Simulation summary

r2SCAN meta-GGA gives the manganese indium oxide Mn₃InO₆ (space group Ia3̄) a rigidity modulus of 72 GPa and an E of 189 GPa.